{"formula": "BaIn2Al2", "sg": "I4/mmm", "xc": "r²SCAN, harmonic", "band-edge frequency ratio f_upper/f_lower of the first phononic bandgap calculated with r2SCAN (1 if no gap exists)": 1.66, "E_ZPE (r2SCAN) [meV/atom]": 26.5, "S_vib(298 K, r2SCAN) [J/(mol K)]": 194.5}
{"formula": "tetragonal BeLi2O4Si", "sg": "No. 82", "xc": "r²SCAN, harmonic", "band-edge frequency ratio f_upper/f_lower of the first phononic bandgap calculated with r2SCAN (1 if no gap exists)": 1.08, "E_ZPE (r2SCAN) [meV/atom]": 98.1, "S_vib(298 K, r2SCAN) [J/(mol K)]": 86.4}
{"formula": "rhombohedral HeNiO2", "sg": "No. 166", "case": "element: He", "xc": "r²SCAN+rVV10, harmonic", "band-edge frequency ratio f_upper/f_lower of the first phononic bandgap calculated with r2SCAN (1 if no gap exists)": 1, "E_ZPE (r2SCAN) [meV/atom]": 72.2, "S_vib(298 K, r2SCAN) [J/(mol K)]": 76.4, "average vibrational frequency of He (r2SCAN) [cm⁻¹]": 117, "⟨F⟩_He (r²SCAN) [N/m]": 3}
{"formula": "orthorhombic B3NiV", "sg": "No. 63", "case": "element: Ni", "xc": "r²SCAN, harmonic", "band-edge frequency ratio f_upper/f_lower of the first phononic bandgap calculated with r2SCAN (1 if no gap exists)": 1.28, "E_ZPE (r2SCAN) [meV/atom]": 89.7, "S_vib(298 K, r2SCAN) [J/(mol K)]": 65.0, "average vibrational frequency of Ni (r2SCAN) [cm⁻¹]": 207, "⟨F⟩_Ni (r²SCAN) [N/m]": 165, "single-axis r.m.s. atomic displacement √⟨u²⟩ of Ni at T = 0 K (r2SCAN meta-GGA) [Å]": 0.0388}
{"formula": "hexagonal BaO6Pa2", "sg": "No. 194", "xc": "r²SCAN, harmonic", "band-edge frequency ratio f_upper/f_lower of the first phononic bandgap calculated with r2SCAN (1 if no gap exists)": 1.05, "E_ZPE (r2SCAN) [meV/atom]": 55.9, "S_vib(298 K, r2SCAN) [J/(mol K)]": 209.7}
{"formula": "LaAs2", "sg": "P-1", "xc": "r²SCAN, harmonic", "band-edge frequency ratio f_upper/f_lower of the first phononic bandgap calculated with r2SCAN (1 if no gap exists)": 1.18, "E_ZPE (r2SCAN) [meV/atom]": 24.2, "S_vib(298 K, r2SCAN) [J/(mol K)]": 117.0}
{"formula": "cubic K2SiF6", "sg": "Fm-3m", "xc": "r²SCAN+rVV10, harmonic", "band-edge frequency ratio f_upper/f_lower of the first phononic bandgap calculated with r2SCAN (1 if no gap exists)": 1.34, "E_ZPE (r2SCAN) [meV/atom]": 60.2, "S_vib(298 K, r2SCAN) [J/(mol K)]": 217.8, "observed": "standard entropy 225.9 J/(mol K) (298 K)"}
{"formula": "hexagonal S2ScTl", "sg": "No. 194", "case": "element: Tl", "xc": "r²SCAN+rVV10, harmonic", "band-edge frequency ratio f_upper/f_lower of the first phononic bandgap calculated with r2SCAN (1 if no gap exists)": 1, "E_ZPE (r2SCAN) [meV/atom]": 31.9, "S_vib(298 K, r2SCAN) [J/(mol K)]": 147.6, "isochoric heat capacity at 298 K from r2SCAN harmonic lattice dynamics [J/(mol K)]": 92.8, "average vibrational frequency of Tl (r2SCAN) [cm⁻¹]": 41, "one-dimensional root-mean-square displacement of thallium at 298 K from dispersion-corrected r2SCAN [Å]": 0.175}
{"formula": "rhombohedral As6Re3Sn", "sg": "No. 166", "case": "element: Sn", "xc": "r²SCAN+rVV10, harmonic", "band-edge frequency ratio f_upper/f_lower of the first phononic bandgap calculated with r2SCAN (1 if no gap exists)": 1, "E_ZPE (r2SCAN) [meV/atom]": 35.1, "S_vib(298 K, r2SCAN) [J/(mol K)]": 296, "average vibrational frequency of Sn (r2SCAN) [cm⁻¹]": 170, "⟨F⟩_Sn (r²SCAN) [N/m]": 231, "single-axis r.m.s. atomic displacement √⟨u²⟩ of Sn at T = 0 K (r2SCAN meta-GGA) [Å]": 0.0317}
{"formula": "ThPa3Co4Sn4", "sg": "P-43m", "xc": "r²SCAN, harmonic", "band-edge frequency ratio f_upper/f_lower of the first phononic bandgap calculated with r2SCAN (1 if no gap exists)": 1.05, "E_ZPE (r2SCAN) [meV/atom]": 22.5, "S_vib(298 K, r2SCAN) [J/(mol K)]": 492}
{"formula": "hexagonal AlAuHf", "sg": "No. 186", "case": "element: Au", "xc": "r²SCAN, harmonic", "band-edge frequency ratio f_upper/f_lower of the first phononic bandgap calculated with r2SCAN (1 if no gap exists)": 1.68, "E_ZPE (r2SCAN) [meV/atom]": 31.3, "S_vib(298 K, r2SCAN) [J/(mol K)]": 105.3, "average vibrational frequency of Au (r2SCAN) [cm⁻¹]": 101, "⟨F⟩_Au (r²SCAN) [N/m]": 139}
{"formula": "tetragonal Ir2P2Rb", "sg": "No. 139", "case": "element: Ir", "xc": "r²SCAN, harmonic", "band-edge frequency ratio f_upper/f_lower of the first phononic bandgap calculated with r2SCAN (1 if no gap exists)": 1.66, "E_ZPE (r2SCAN) [meV/atom]": 37.1, "S_vib(298 K, r2SCAN) [J/(mol K)]": 163.5, "average vibrational frequency of Ir (r2SCAN) [cm⁻¹]": 139, "⟨F⟩_Ir (r²SCAN) [N/m]": 284, "single-axis r.m.s. atomic displacement √⟨u²⟩ of Ir at T = 0 K (r2SCAN meta-GGA) [Å]": 0.0294}
{"formula": "trigonal ordered Zr0.5Ti0.5Te2", "sg": "No. 164", "xc": "r²SCAN+rVV10, harmonic", "band-edge frequency ratio f_upper/f_lower of the first phononic bandgap calculated with r2SCAN (1 if no gap exists)": 1, "E_ZPE (r2SCAN) [meV/atom]": 22.6, "S_vib(298 K, r2SCAN) [J/(mol K)]": 122.1, "isochoric heat capacity at 298 K from r2SCAN harmonic lattice dynamics [J/(mol K)]": 72.3}
{"formula": "cubic Cs2F6Hf", "sg": "No. 225", "xc": "r²SCAN, harmonic", "band-edge frequency ratio f_upper/f_lower of the first phononic bandgap calculated with r2SCAN (1 if no gap exists)": 1.32, "E_ZPE (r2SCAN) [meV/atom]": 36.8, "S_vib(298 K, r2SCAN) [J/(mol K)]": 351.9, "isochoric heat capacity at 298 K from r2SCAN harmonic lattice dynamics [J/(mol K)]": 199.8}
{"formula": "orthorhombic CaCl2", "sg": "No. 58", "xc": "r²SCAN, harmonic", "band-edge frequency ratio f_upper/f_lower of the first phononic bandgap calculated with r2SCAN (1 if no gap exists)": 1, "ω_max (r2SCAN) [cm⁻¹]": 319, "lowest optical phonon frequency ω_opt(Γ) in r2SCAN (< 0 if imaginary) [cm⁻¹]": 44, "isochoric heat capacity at 298 K from r2SCAN harmonic lattice dynamics [J/(mol K)]": 70.8, "observed": "heat capacity 72.63 J/(mol K) (298 K)"}
{"formula": "monoclinic NbNdO6Ti", "sg": "No. 14", "xc": "r²SCAN, harmonic", "band-edge frequency ratio f_upper/f_lower of the first phononic bandgap calculated with r2SCAN (1 if no gap exists)": 1.03, "E_ZPE (r2SCAN) [meV/atom]": 67.8, "S_vib(298 K, r2SCAN) [J/(mol K)]": 165.6}
{"formula": "tetragonal INTh", "sg": "No. 129", "xc": "r²SCAN+rVV10, harmonic", "band-edge frequency ratio f_upper/f_lower of the first phononic bandgap calculated with r2SCAN (1 if no gap exists)": 1.76, "E_ZPE (r2SCAN) [meV/atom]": 41.8, "S_vib(298 K, r2SCAN) [J/(mol K)]": 101.4, "isochoric heat capacity at 298 K from r2SCAN harmonic lattice dynamics [J/(mol K)]": 65.1}
{"formula": "PdCl2", "sg": "C2/m", "xc": "r²SCAN+rVV10, harmonic", "band-edge frequency ratio f_upper/f_lower of the first phononic bandgap calculated with r2SCAN (1 if no gap exists)": 1.33, "E_ZPE (r2SCAN) [meV/atom]": 35.1, "S_vib(298 K, r2SCAN) [J/(mol K)]": 101.7, "observed": "PdCl2 (phase not stated): standard entropy 104.6 J/(mol K)"}
{"formula": "tetragonal CdSe4SnTl2", "sg": "No. 121", "xc": "r²SCAN+rVV10, harmonic", "band-edge frequency ratio f_upper/f_lower of the first phononic bandgap calculated with r2SCAN (1 if no gap exists)": 1.13, "E_ZPE (r2SCAN) [meV/atom]": 19.0, "S_vib(298 K, r2SCAN) [J/(mol K)]": 392.0}
{"formula": "orthorhombic F4MgNa2", "sg": "No. 55", "xc": "r²SCAN+rVV10, harmonic", "band-edge frequency ratio f_upper/f_lower of the first phononic bandgap calculated with r2SCAN (1 if no gap exists)": 1, "E_ZPE (r2SCAN) [meV/atom]": 51.4, "S_vib(298 K, r2SCAN) [J/(mol K)]": 154.0}
{"formula": "cubic Cl2Mg", "sg": "No. 205", "xc": "r²SCAN, harmonic", "band-edge frequency ratio f_upper/f_lower of the first phononic bandgap calculated with r2SCAN (1 if no gap exists)": 1, "E_ZPE (r2SCAN) [meV/atom]": 35.0, "S_vib(298 K, r2SCAN) [J/(mol K)]": 90.3, "isochoric heat capacity at 298 K from r2SCAN harmonic lattice dynamics [J/(mol K)]": 69.3, "observed": "Cl2Mg (R-3m): standard entropy 90 J/(mol K) (298 K); Cl2Mg (chloromagnesite, R-3m): heat capacity 71.38 J/(mol K) (298 K)"}
{"formula": "wurtzite LaN", "sg": "P63mc", "xc": "r²SCAN, harmonic", "band-edge frequency ratio f_upper/f_lower of the first phononic bandgap calculated with r2SCAN (1 if no gap exists)": 1.27, "E_ZPE (r2SCAN) [meV/atom]": 44.7, "S_vib(298 K, r2SCAN) [J/(mol K)]": 56.8, "observed": "LaN (cubic, Fm-3m): standard entropy 60.5 J/(mol K) (298 K)"}
{"formula": "hexagonal NaSbZn", "sg": "No. 194", "case": "element: Na", "xc": "r²SCAN, harmonic", "band-edge frequency ratio f_upper/f_lower of the first phononic bandgap calculated with r2SCAN (1 if no gap exists)": 1.09, "E_ZPE (r2SCAN) [meV/atom]": 21.8, "S_vib(298 K, r2SCAN) [J/(mol K)]": 129.6, "average vibrational frequency of Na (r2SCAN) [cm⁻¹]": 112, "⟨F⟩_Na (r²SCAN) [N/m]": 18, "single-axis r.m.s. atomic displacement √⟨u²⟩ of Na at T = 0 K (r2SCAN meta-GGA) [Å]": 0.0835}
{"formula": "Li6TlGe", "sg": "P4/mmm", "case": "at: M", "xc": "r²SCAN, harmonic", "band-edge frequency ratio f_upper/f_lower of the first phononic bandgap calculated with r2SCAN (1 if no gap exists)": 1.16, "E_ZPE (r2SCAN) [meV/atom]": 44.6, "S_vib(298 K, r2SCAN) [J/(mol K)]": 225.6, "lowest phonon frequency at the M point (r2SCAN, negative if imaginary) [cm⁻¹]": 14}